DFT results

EuCo₂Si₂ (I4/mmm) | DFT (PBE) | ΔEf -0.67 eV atom⁻¹
Ti₂RuAl₅ (P4/mmm), fixed W₂RuAl₅ cell | r2SCAN meta-GGA | average nearest-neighbor distance ⟨dNN⟩ 2.685 Å | avg. NN distance at the Ti site (12 neighbors) 2.758 Å
Cs4SrCl6 (R-3c), compare: mixture | DFT (PBEsol) | volume calculated with the PBEsol functional 37.03 Å³/atom | PBEsol formation enthalpy ΔHf at 0 K -2.186 eV atom⁻¹
ScOsP (Pnma) | r2SCAN meta-GGA | net spin moment 0.00 μB per atom
antifluorite potassium telluride, 3 GPa | DFT (PBEsol) | length of lattice vector a 7.688 Å | D_calc 3.008 g/cm3 | average nearest-neighbor distance ⟨dNN⟩ 3.329 Å | smallest first-neighbour distance of tellurium 3.329 Å | longest Te–neighbour distance in the first coordination sphere 3.329 Å | volume change -13.83 % [lab value: K2Te (antifluorite, Fm-3m) at ambient pressure: a = 8.168 Å; K2Te (fluorite, Fm-3m) at ambient pressure: density = 2.51 g/cm³ (X-ray)]
calcium metasilicate-walstromite | r2SCAN meta-GGA | net spin moment 0.00 μB per atom
NaAg₂SrTe₄ (P4mm), spin-restricted | r²SCAN+rVV10 | bulk modulus 37 GPa
Pb2SnF6 (I4/mmm) | r²SCAN+rVV10 | D_calc 7.12 g/cm3 | cohesive energy Ec 4.15 eV atom⁻¹